DFT results

* Al2Au6Ge [C2/m, monoclinic]: r2SCAN Ge 4p orbital occupancy per atom 2.9, occupied Ge 4p band centre relative to EF -4.15 eV
* C7H8N2O3 [Pnma, orthorhombic]: r²SCAN+rVV10 C 2p orbital occupancy per atom 2.7, centroid of the occupied C 2p PDOS (E_VBM = 0) -5.72 eV, H 1s orbital occupancy per atom 0.6, centroid of the occupied H 1s PDOS (E_VBM = 0) -6.57 eV, O 2p orbital occupancy per atom 4.3, centroid of the occupied O 2p PDOS (E_VBM = 0) -4.53 eV
* U2MnK2Te6 [C2/m, monoclinic]: r²SCAN+rVV10 K 3p orbital occupancy per atom 6.0, occupied K 3p band centre relative to EF -14.41 eV, Mn 3d orbital occupancy per atom 5.4, occupied Mn 3d band centre relative to EF -3.56 eV, U 6d orbital occupancy per atom 2.4, U 5f orbital occupancy per atom 2.9
* Ni5GeSe2 [I4/mmm]: r²SCAN+rVV10 Ni 3d orbital occupancy per atom 8.8, occupied Ni 3d band centre relative to EF -2.32 eV, Ge 4s orbital occupancy per atom 1.5, occupied Ge 4s band centre relative to EF -10.29 eV, Ge 4p orbital occupancy per atom 3.1, occupied Ge 4p band centre relative to EF -5.17 eV
* UThBa2S6 [P2_1/c, monoclinic]: r²SCAN+rVV10 Ba 5p orbital occupancy per atom 6.0, centroid of the occupied Ba 5p PDOS (E_VBM = 0) -13.11 eV, Th 6d orbital occupancy per atom 2.3, Th 5f orbital occupancy per atom 0.7, centroid of the occupied Th 5f PDOS (E_VBM = 0) -2.29 eV, U 6d orbital occupancy per atom 2.4
* Co2AsP [Pmn21]: r2SCAN Co 3d orbital occupancy per atom 8.0, occupied Co 3d band centre relative to EF -2.45 eV, As 4s orbital occupancy per atom 1.7, occupied As 4s band centre relative to EF -12.36 eV, As 4p orbital occupancy per atom 3.5, occupied As 4p band centre relative to EF -5.07 eV
* AlZrFe2 [Fm-3m, cubic]: r2SCAN Fe 3d orbital occupancy per atom 6.8, occupied Fe 3d band centre relative to EF -2.14 eV, Zr 4d orbital occupancy per atom 3.4, occupied Zr 4d band centre relative to EF -2.21 eV, Al 3p orbital occupancy per atom 2.6, occupied Al 3p band centre relative to EF -2.86 eV
* MgAgBr3 [P-31m, trigonal]: r²SCAN+rVV10 Ag 4d orbital occupancy per atom 9.9, centroid of the occupied Ag 4d PDOS (E_VBM = 0) -2.12 eV, Br 4p orbital occupancy per atom 5.6, centroid of the occupied Br 4p PDOS (E_VBM = 0) -1.95 eV